Compound & Symmetry & Theory & Result \\
\hline
Tb-Cu-Bi compound Tb5CuBi3 & P-62m & r2SCAN+rVV10 & number of 5d electrons per terbium atom in filled states 2.3; DOS-weighted average of E − EF over occupied Tb 5d states -2.00 eV; number of 3d electrons per copper atom in filled states 9.7; DOS-weighted average of E − EF over occupied Cu 3d states -3.43 eV; number of 6s electrons per bismuth atom in filled states 1.6; DOS-weighted average of E − EF over occupied Bi 6s states -11.39 eV \\
strontium manganese rhodium arsenide Sr2MnRh4As3 & P-4m2 & r2SCAN & number of 3d electrons per manganese atom in filled states 5.6; DOS-weighted average of E − EF over occupied Mn 3d states -2.96 eV; number of 4d electrons per rhodium atom in filled states 8.5; DOS-weighted average of E − EF over occupied Rh 4d states -2.72 eV; number of 4s electrons per arsenic atom in filled states 1.6; DOS-weighted average of E − EF over occupied As 4s states -11.86 eV \\
Ta-Fe-Ru-Ir compound TaFeRuIr & Pmmm & r2SCAN & number of 5d electrons per tantalum atom in filled states 3.9; DOS-weighted average of E − EF over occupied Ta 5d states -3.50 eV; number of 3d electrons per iron atom in filled states 6.5; DOS-weighted average of E − EF over occupied Fe 3d states -3.12 eV; number of 4d electrons per ruthenium atom in filled states 7.4; DOS-weighted average of E − EF over occupied Ru 4d states -2.77 eV \\
lanthanum actinium niobium oxide LaAcNb2O8 & I-4 & r2SCAN & number of 5d electrons per lanthanum atom in filled states 1.0; lanthanum 5d band centre (filled states only, valence band top at zero) -2.47 eV; number of 4f electrons per lanthanum atom in filled states 0.2; lanthanum 4f band centre (filled states only, valence band top at zero) -1.56 eV; number of 6d electrons per actinium atom in filled states 1.0; actinium 6d band centre (filled states only, valence band top at zero) -2.48 eV \\
Sr-Cu-Ga-Al compound SrCu2Ga2Al & Cmcm & r2SCAN & number of 3p electrons per aluminum atom in filled states 2.6; DOS-weighted average of E − EF over occupied Al 3p states -3.57 eV \\
Ca-Cu-Ag-Al compound Ca2Cu3AgAl4 & P-4m2 & r2SCAN & number of 3d electrons per copper atom in filled states 9.7; DOS-weighted average of E − EF over occupied Cu 3d states -3.42 eV; number of 4d electrons per silver atom in filled states 9.7; DOS-weighted average of E − EF over occupied Ag 4d states -5.74 eV; number of 3p electrons per aluminum atom in filled states 2.7; DOS-weighted average of E − EF over occupied Al 3p states -2.57 eV \\
europium iridium silicide EuIrSi3 & I4mm & r2SCAN & number of 3p electrons per silicon atom in filled states 2.6; DOS-weighted average of E − EF over occupied Si 3p states -3.91 eV \\
bismuth chromium titanium oxide BiCrTiO6 & P42nm & r2SCAN+U & number of 3d electrons per titanium atom in filled states 1.8; titanium 3d band centre (filled states only, valence band top at zero) -4.09 eV; number of 2p electrons per oxygen atom in filled states 4.9; oxygen 2p band centre (filled states only, valence band top at zero) -3.32 eV \\
sodium americium sulfide Na2AmS3 & C2/m & r2SCAN & number of 6d electrons per americium atom in filled states 2.3; number of 5f electrons per americium atom in filled states 6.3; DOS-weighted average of E − EF over occupied Am 5f states -1.06 eV; number of 3p electrons per sulfur atom in filled states 4.7; DOS-weighted average of E − EF over occupied S 3p states -1.90 eV \\
Ba-La-Ir compound BaLa2Ir & R3m & r2SCAN & number of 5p electrons per barium atom in filled states 6.0; DOS-weighted average of E − EF over occupied Ba 5p states -14.63 eV; number of 5d electrons per lanthanum atom in filled states 2.1; DOS-weighted average of E − EF over occupied La 5d states -2.04 eV; number of 4f electrons per lanthanum atom in filled states 0.2; DOS-weighted average of E − EF over occupied La 4f states -2.39 eV \\
Y3NTe3 & P21/c & r2SCAN+rVV10 & number of 4d electrons per yttrium atom in filled states 1.7; yttrium 4d band centre (filled states only, valence band top at zero) -2.69 eV; number of 2p electrons per nitrogen atom in filled states 4.1; nitrogen 2p band centre (filled states only, valence band top at zero) -2.62 eV; number of 5s electrons per tellurium atom in filled states 1.7; tellurium 5s band centre (filled states only, valence band top at zero) -10.59 eV \\
Rh9Y3GeB2 & P-3m1 & r2SCAN & number of 4d electrons per yttrium atom in filled states 1.8; DOS-weighted average of E − EF over occupied Y 4d states -2.49 eV; number of 4d electrons per rhodium atom in filled states 8.3; DOS-weighted average of E − EF over occupied Rh 4d states -2.43 eV; number of 4s electrons per germanium atom in filled states 1.3; DOS-weighted average of E − EF over occupied Ge 4s states -9.87 eV \\
niobium vanadium telluride Nb3VTe6 & P6322 & r2SCAN+rVV10 & number of 5p electrons per tellurium atom in filled states 4.2; DOS-weighted average of E − EF over occupied Te 5p states -3.67 eV \\
C8H10N4O4S & P-1 & r2SCAN+rVV10 & number of 2p electrons per nitrogen atom in filled states 3.3; nitrogen 2p band centre (filled states only, valence band top at zero) -6.50 eV; number of 3p electrons per sulfur atom in filled states 4.4; sulfur 3p band centre (filled states only, valence band top at zero) -1.18 eV \\
palladium copper antimonide Pd4Cu3Sb & Pmma & r2SCAN & number of 4d electrons per palladium atom in filled states 9.4; DOS-weighted average of E − EF over occupied Pd 4d states -3.18 eV; number of 3d electrons per copper atom in filled states 9.8; DOS-weighted average of E − EF over occupied Cu 3d states -2.36 eV; number of 5s electrons per antimony atom in filled states 1.5; DOS-weighted average of E − EF over occupied Sb 5s states -10.54 eV \\
RbRhSeS & R3m & r2SCAN & number of 3p electrons per sulfur atom in filled states 4.7; sulfur 3p band centre (filled states only, valence band top at zero) -3.08 eV \\
La-Al-Sn compound La8Al2Sn & Immm & r2SCAN & number of 5s electrons per tin atom in filled states 1.3; DOS-weighted average of E − EF over occupied Sn 5s states -7.26 eV; number of 5p electrons per tin atom in filled states 2.8; DOS-weighted average of E − EF over occupied Sn 5p states -2.08 eV \\
AuF & Pnma & r2SCAN+rVV10 & number of 5d electrons per gold atom in filled states 9.4; DOS-weighted average of E − EF over occupied Au 5d states -3.85 eV; number of 2p electrons per fluorine atom in filled states 5.6; DOS-weighted average of E − EF over occupied F 2p states -4.66 eV \\
C3H7NO7Zn & P212121 & r2SCAN+rVV10 & number of 2p electrons per carbon atom in filled states 1.9; carbon 2p band centre (filled states only, valence band top at zero) -6.18 eV; number of 2p electrons per oxygen atom in filled states 4.7; oxygen 2p band centre (filled states only, valence band top at zero) -3.51 eV \\
Y5Te5S2 & C2/m & r2SCAN+rVV10 & number of 4d electrons per yttrium atom in filled states 1.9; number of 5s electrons per tellurium atom in filled states 1.7; DOS-weighted average of E − EF over occupied Te 5s states -12.31 eV; number of 5p electrons per tellurium atom in filled states 4.6; DOS-weighted average of E − EF over occupied Te 5p states -3.89 eV; number of 3p electrons per sulfur atom in filled states 4.8 \\
Zr-In compound Zr3In7 & C2/m & r2SCAN & number of 4d electrons per zirconium atom in filled states 3.2; DOS-weighted average of E − EF over occupied Zr 4d states -1.93 eV; number of 5s electrons per indium atom in filled states 1.1; DOS-weighted average of E − EF over occupied In 5s states -5.99 eV; number of 5p electrons per indium atom in filled states 2.1; DOS-weighted average of E − EF over occupied In 5p states -3.52 eV \\
C15 Al2Sc & - & r2SCAN & number of 3d electrons per scandium atom in filled states 1.9; DOS-weighted average of E − EF over occupied Sc 3d states -1.42 eV; number of 3p electrons per aluminum atom in filled states 2.4; DOS-weighted average of E − EF over occupied Al 3p states -3.41 eV \\
Mn5Ni8Sn3 & R-3m & r2SCAN & number of 3d electrons per manganese atom in filled states 5.6; DOS-weighted average of E − EF over occupied Mn 3d states -3.06 eV; number of 3d electrons per nickel atom in filled states 8.9; DOS-weighted average of E − EF over occupied Ni 3d states -2.24 eV; number of 5s electrons per tin atom in filled states 1.4; DOS-weighted average of E − EF over occupied Sn 5s states -8.89 eV \\
hafnium titanium carbide Hf2Ti3C4 & C2/m & r2SCAN & number of 5d electrons per hafnium atom in filled states 2.9; number of 3d electrons per titanium atom in filled states 2.7; DOS-weighted average of E − EF over occupied Ti 3d states -2.79 eV; number of 2p electrons per carbon atom in filled states 3.4; DOS-weighted average of E − EF over occupied C 2p states -3.23 eV \\
barium bismuth nitride Ba9Bi3N2 & P-3m1 & r2SCAN+rVV10 & number of 5p electrons per barium atom in filled states 6.0; DOS-weighted average of E − EF over occupied Ba 5p states -14.70 eV; number of 6s electrons per bismuth atom in filled states 1.8; DOS-weighted average of E − EF over occupied Bi 6s states -10.93 eV; number of 6p electrons per bismuth atom in filled states 4.7; DOS-weighted average of E − EF over occupied Bi 6p states -2.48 eV \\
AlSr2SbS5 & Cmc21 & r2SCAN & number of 3p electrons per aluminum atom in filled states 1.6; number of 5s electrons per antimony atom in filled states 1.9; antimony 5s band centre (filled states only, valence band top at zero) -7.89 eV; number of 5p electrons per antimony atom in filled states 2.3; number of 3p electrons per sulfur atom in filled states 5.0; sulfur 3p band centre (filled states only, valence band top at zero) -2.45 eV \\
magnesium platinum iridium oxide MgPtIrO6 & P-31c & r2SCAN & number of 5d electrons per platinum atom in filled states 7.5; platinum 5d band centre (filled states only, valence band top at zero) -4.10 eV; number of 5d electrons per iridium atom in filled states 6.2; iridium 5d band centre (filled states only, valence band top at zero) -4.89 eV; number of 2p electrons per oxygen atom in filled states 4.9; oxygen 2p band centre (filled states only, valence band top at zero) -3.85 eV \\
C12H22CaO14 & C2 & r2SCAN+rVV10 & number of 1s electrons per hydrogen atom in filled states 0.6; hydrogen 1s band centre (filled states only, valence band top at zero) -5.53 eV; number of 2p electrons per carbon atom in filled states 2.5; carbon 2p band centre (filled states only, valence band top at zero) -5.33 eV; number of 2p electrons per oxygen atom in filled states 4.8; oxygen 2p band centre (filled states only, valence band top at zero) -3.44 eV \\
palladium telluride Pd4Te & Fdd2 & r2SCAN & number of 4d electrons per palladium atom in filled states 9.3; DOS-weighted average of E − EF over occupied Pd 4d states -2.56 eV; number of 5s electrons per tellurium atom in filled states 1.7; DOS-weighted average of E − EF over occupied Te 5s states -12.51 eV; number of 5p electrons per tellurium atom in filled states 3.8; DOS-weighted average of E − EF over occupied Te 5p states -5.21 eV \\
Co3Fe4(PO4)6 & P-1 & r2SCAN+U & number of 3d electrons per cobalt atom in filled states 7.2; cobalt 3d band centre (filled states only, valence band top at zero) -2.38 eV; number of 3d electrons per iron atom in filled states 5.6; iron 3d band centre (filled states only, valence band top at zero) -6.32 eV; number of 3p electrons per phosphorus atom in filled states 1.0; phosphorus 3p band centre (filled states only, valence band top at zero) -5.76 eV \\
C17H11NO4 & P-1 & r2SCAN+rVV10 & number of 2p electrons per carbon atom in filled states 2.7; carbon 2p band centre (filled states only, valence band top at zero) -4.55 eV; number of 1s electrons per hydrogen atom in filled states 0.7; hydrogen 1s band centre (filled states only, valence band top at zero) -5.12 eV; number of 2p electrons per oxygen atom in filled states 4.5; oxygen 2p band centre (filled states only, valence band top at zero) -3.07 eV \\
lanthanum cobalt silicide La3CoSi2 & Pnma & r2SCAN & number of 3p electrons per silicon atom in filled states 3.0; DOS-weighted average of E − EF over occupied Si 3p states -1.87 eV \\